First-principles data

r²SCAN+rVV10 run on TaOBr3 (C2/m) finished: conventional cell volume = 516.2 Å³, number of formula units Z = 4
r2SCAN run on WCo₂Pt (I4̄m2, #119) finished: conventional cell volume (8 atoms) = 104.2 Å³
MACE-MPA-0 (machine-learned potential) run on Li₃Ag₃PAs (P3m1, #156) finished: conventional cell volume = 137.7 Å³, number of formula units Z = 1
GAM run on La₂Cr₂C₃ (C2/m, #12) finished: conventional cell volume = 214.2 Å³, number of formula units Z = 2